According to r2SCAN+U, La2BeNiO6 (Fm-3m) has a magnetic moment of 0.00 μB/formula unit.
At the r²SCAN level, RbNaTiO3 (Cmcm) shows a total magnetic moment of 0.00 μB/formula unit.
According to r2SCAN+rVV10, wurtzite BeO (P63mc) has a total spin moment of 0.00 μB/formula unit.
At the r²SCAN level, NpRh2Sn (Fm-3m, #225) shows a net moment of 0.00 μB/formula unit.
At the r2SCAN+rVV10 level, cesium hexachlorobismuthate(III) (Cs3BiCl6) (P21/c, #14) shows a net magnetic moment per f.u. of 0.00 Bohr magnetons.
According to r²SCAN, Ta3Ni2Ga (C2/m) (remark: the magnetic order is undecided) has a total magnetic moment per formula unit of 0.35 μB.
At the GGA-PBE level, NbMnP (Pnma, #62) shows a net moment per formula unit of 0.00 μB.
At the r2SCAN+rVV10 level, K2CdGe5S12 (P1, #1) shows a total magnetic moment per formula unit of 0.00 μB.